{"compound": "TaVO4", "space_group": "P2_1/c", "system": "(10-1) facet, terminated by 2 O, with TaV beneath", "method": "r2SCAN+U", "occupied surface-state energy referenced to the valence band top [eV]": 0.15, "mean of the two principal surface stresses (tension positive) [N/m]": 0.5}
{"compound": "α-ZnP2O6", "space_group": "C2/c", "system": "(010) facet, terminated by 2 O, with Zn beneath", "method": "r²SCAN", "occupied surface-state energy referenced to the valence band top [eV]": 0.83, "surface LUMO depth below the bulk conduction band minimum [eV]": 0.26, "mean of the two principal surface stresses (tension positive) [N/m]": 0.0}
{"compound": "ilmenite-type ZnMnO3", "system": "(10-14) facet, O-terminated, with 2 O beneath", "method": "r2SCAN+U", "occupied surface-state energy referenced to the valence band top [eV]": 0.39, "surface LUMO depth below the bulk conduction band minimum [eV]": 0.44, "mean of the two principal surface stresses (tension positive) [N/m]": 2.7}
{"compound": "Dy2O2(CN2)", "space_group": "P-3m1", "system": "(10-10) facet, terminated by half a layer of CN2, with DyO beneath", "method": "r²SCAN", "remark": "4f levels left out", "occupied surface-state energy referenced to the valence band top [eV]": 0.53, "surface LUMO depth below the bulk conduction band minimum [eV]": 0.67, "mean of the two principal surface stresses (tension positive) [N/m]": -0.1}